DFT results

Compound  Symmetry  Method  Result
SrAuO2  P4/mmm  optPBE-vdW  volume of the conventional unit cell (4 atoms) 62.70 Å³; volume per atom 15.67 Å³
SmCo4C4  P42/nmc  GGA-PBE  unit cell volume 168.7 Å³; number of formula units Z 2
Zr₄Ta₂C₅  C2/m, #12  r²SCAN  unit cell volume (Z = 2) 295.9 Å³
Ti₂TaAu  Ama2, #40  BEEF-vdW  unit cell volume 274.5 Å³; number of formula units Z 4
Ru₃Pt  Imm2, #44  r²SCAN  unit cell volume (Z = 2) 111.8 Å³; volume per atom 13.98 Å³
VPd₂Zn  P4/mmm, #123  vdW-DF-C09  volume of the unit cell (4 atoms) 54.73 Å³
La₂Au₃SnGe₄  P4̄m2, #115  r²SCAN  conventional cell volume (10 atoms) 221.2 Å³; volume per atom 22.12 Å³
K₅AuO₂I₂  Pbam, #55  PET-OMat-S+D3(BJ) (machine-learned potential)  cell volume V (20 atoms) 551.7 Å³
UFe₂SiC  Cmcm, #63  GGA-PBEsol  conventional cell volume (20 atoms) 249.8 Å³
V₄GaPN₂  P6̄m2, #187  r²SCAN  unit cell volume (Z = 1) 90.56 Å³
Ga₂PAs  Pmc2₁, #26  PBEsol+D3(BJ)  cell volume V 169.6 Å³; number of formula units Z 2
Ba₃Ru₂O₇  I4/mmm, #139  r²SCAN  unit cell volume 345.1 Å³; number of atoms in the cell 24
Ba₂IrBiO₆  P1̄, #2  GGA-PBEsol  cell volume V (10 atoms) 150.3 Å³
LaGaOSe₂  Pbcm, #57  HSE12s+SOC  unit cell volume (Z = 4) 404.4 Å³
Cu2NiO3  Pmmn  r²SCAN  volume of the unit cell (Z = 2) 117.0 Å³; volume per atom 9.750 Å³
AgPt2Se2S2  P2/m  r2SCAN+rVV10  volume of the conventional unit cell 283.2 Å³; number of formula units Z 2; volume per atom 20.23 Å³